Simulation summary

## ordered Ba0.5Ca1.5Zn in C2/m, #12
r2SCAN results
saturation magnetic polarisation J_s: 0.013 T
spin polarization at E_F: 2 %

## MgScAu2Si2 in P-6m2, #187
PBEsol results
lowest q = 0 optical phonon frequency ν_opt (minus sign if imaginary): 78.50 1/cm

## MgHf2Pt9 in P4/mmm, #123
r2SCAN results
DOS at the Fermi level: 0.54 per eV per atom

## Y2Au3GaAl4 in P-4m2, #115
r2SCAN results
ρ (I ∥ a) at 300 K: 15 micro-ohm cm
resistivity parallel to c at 300 K: 32 micro-ohm cm

## non-crystalline copper-titanium-nickel-nitrogen (63 at.% Cu, 14 at.% Ti, 7 at.% Ni and 16 at.% N)
r2SCAN results
remark: a learned potential made the glass
volumetric mass density: 7.531 g/cm³
formation energy per atom: -0.262 eV per atom

## Ca6VO8 in I4/mmm, #139
r²SCAN+U results
net spin moment: 0.1 μB per atom

## SrCu3Hf4O12 in Im-3, #204
r²SCAN with spin–orbit coupling results
orbital moment of Cu for a-axis magnetisation: 0.045 μ_B

## Cu0.375Ag0.625AlSe2 in I-42d, #122, random-alloy phase
HSE06 results
theoretical band gap with SOC: 2.17 eV
theoretical band gap bowing parameter: 0.40 eV